Computed values

Q: What does r²SCAN give for BaTi2Rh4Ge2 (P4/mmm, tetragonal)?
A: The E_f is -0.82 eV per atom.

Q: What does HSE give for Pb2PtI6 (P21/c, monoclinic)?
A: The calculated smallest direct gap is 2.27 eV.